Calculated properties

[DFT-HSE06] La6RhTe2 (lanthanum rhodium telluride) (space group #157): density of electronic states g(E) within roughly 0.4 eV on either side of the Fermi level = 0.787 states/eV per atom
[rev-vdW-DF2] Ca2IrInN (calcium iridium indium nitride) (space group #123), substitutional Ge impurity at the In site, sublattice concentration 1/6: density of electronic states g(E) within roughly 0.4 eV on either side of the Fermi level = 0.480 states/eV per atom